* Pd2Pt4Bi [C2/m]: r²SCAN formation energy from the elements -0.07 eV per atom
* Fe3RuS8 [P2/m]: r2SCAN+rVV10, Reuss's bound at 300 K B_R (300 K, r2SCAN) 156.8 GPa